Formula; Space group; Case; Functional; Remark; Result
Zn2Sn2AsP3; C2; -; r2SCAN; -; "electron effective mass me* at 31° from c 0.085 mₑ; me* along b 0.088 mₑ; electron effective mass m* along a direction tilted 31° from the reciprocal axis a* 0.096 mₑ"
Pna21 CdP2(110) on R-3 BaSnF6(11-20), fit 2; -; -; r2SCAN+rVV10; -; "work of separation (WoS) 0.258 J/m2; minimum distance across the interface d_min 2.49 Å; interface dipole Δ 0.119 eV"
ordered PbSe0.75Te0.25(100) surface; #11; 10.1 Å slab; HSE06; doubtful: the cells may differ in a second way, such as a distortion that only some of them made, so their differences needn't come from the stated change; surface electron affinity (EA) 3.31 eV
RhY2Si3; #194; -; r2SCAN; -; "Tc (μ* = 0.10) 0.00 K; Tc (μ* = 0.16) 0.00 K"
tetragonal AuCsBr3 perovskite; -; holes; r2SCAN+SOC; The undoped crystal's own electrons and holes change the coefficient by 10 μV/K or more up to 10¹⁹ per cm³ at 600 K and up to 10¹⁹ at 900 K, and the second set's often at heavier doping and lower temperature too. Those values hang on the gap, and on giving electrons and holes the same relaxation time. r2SCAN usually makes a gap too narrow. HSE06 gives these bands a gap of 0.72 eV; "thermopower at 600 K for a doping level of 1e+18 cm⁻³ 126 uV/K; thermopower at 600 K for a doping level of 1e+19 cm⁻³ 334 uV/K; thermopower at 600 K for a doping level of 1e+20 cm⁻³ 177 uV/K; thermopower at 600 K for a doping level of 1e+21 cm⁻³ 53 uV/K"
PtCaSr2Ba; #123; -; MS2; -; near-Fermi-level density of states (DOS, window half-width ≈ 0.2 eV) 0.712 states/eV per atom
In5Ni3Er2; #36; -; r2SCAN; -; mean atomic volume 19.4 Å3/atom
Cd5MgSi6P12; #7; -; HSEsol; -; net spin moment 0.00 Bohr magnetons per atom
Ge3S5; #4; -; r2SCAN+rVV10; -; mean atomic volume 23.6 Å3/atom
AlAgSiSe4; #82; selenium monovacancy (V_Se); r2SCAN+rVV10 with HSE06 band edges; -; "E_ZPL (hole capture, initial charge -1) 1.82 eV; relaxation energy E_rel (hole capture, initial charge -1) 0.31 eV; mean phonon energy ħω for hole capture at q = -1 27 meV; classical activation energy for non-radiative capture of a hole by the defect with charge -1 1.81 eV; emission peak energy for radiative hole capture in charge state -1 1.51 eV; free-to-bound emission linewidth at room temperature (hole capture in charge state -1) 0.31 eV"
SnPdAgSe4; #74; -; r2SCAN; -; "Im ε_inter at ħω = 3 eV 7.1; Im ε_inter at ħω = 5 eV 6.7"
Ag2Ir2Ca3SrN2; #65; -; LDA; -; near-Fermi-level density of states (DOS, window half-width ≈ 0.4 eV) 0.380 states/eV per atom
HfTaMo; Amm2; -; r2SCAN; -; N(EF) with SOC 0.90 per eV per atom
RbInSn2Cl6; C2/c; -; r2SCAN+rVV10; -; "energy above hull (E_hull) 71 meV atom⁻¹; atomisation energy per atom 3.20 eV/atom; ρ_calc 3.46 g/cm^3; formation energy with SOC -1.365 eV/atom"
Cu2Ca2BaGe2; #166; -; r2SCAN; -; "Im ε_inter at ħω = 0.5 eV 5.5; Im ε_inter at ħω = 0.75 eV 7.2; Im ε_inter at ħω = 1 eV 7.5; Im ε_inter at ħω = 1.25 eV 5.3; Im ε_inter at ħω = 1.5 eV 4.7; Im ε_inter at ħω = 2 eV 17"
CdPb3SeTe3(010) surface; #8; 4.4 Å slab; r2SCAN; -; surface energy γ 0.18 J/m2